* Sr2Pb2YCu3O8 (space group Pmna, #53): r2SCAN+U heat of formation -1.99 eV per atom
* Ca2Ir2Si (space group C2/c, #15): r2SCAN with spin–orbit coupling (remark: The undoped crystal's own electrons and holes change the coefficient by 10 μV/K or more up to 10²¹ per cm³ at 300 K, up to 10²¹ at 600 K and up to 10²¹ at 900 K, and the second set's often at heavier doping and lower temperature too. Those values, of which some even have their sign reversed, hang on the overlap, and on giving electrons and holes the same relaxation time. HSE06 gives these bands no gap) intrinsic conductivity per unit relaxation time (σ/τ) along the best-conducting principal axis at room temperature 210 ×10¹⁸ per Ω m s, intrinsic conductivity per unit relaxation time (σ/τ) along the best-conducting principal axis at T = 600 K 210 ×10¹⁸ per Ω m s, intrinsic conductivity per unit relaxation time (σ/τ) along the best-conducting principal axis at T = 900 K 200 ×10¹⁸ per Ω m s, second-largest principal value of intrinsic σ/τ at room temperature 55 ×10¹⁸ per Ω m s, second-largest principal value of intrinsic σ/τ at 600 K 57 ×10¹⁸ per Ω m s, second-largest principal value of intrinsic σ/τ at 900 K 60 ×10¹⁸ per Ω m s
* Bi3GaTe6 (space group Cmc2_1, #36): r2SCAN+rVV10 shifted to the HSE06 gap computed onset energy in excess of the band gap Eg 0.29 eV, absorption threshold for vertical transitions at α = 10 μm⁻¹ 1.28 eV, α_direct at λ = 589 nm 72 per μm, η_max of an ideal 0.5 μm thick solar cell (direct transitions only) 18.3 %
* Cu2Ge2O5 (space group R-3m, #166): r2SCAN (remark: the magnetic order is undecided) magnetic moment per atom 0.06 μ_B/atom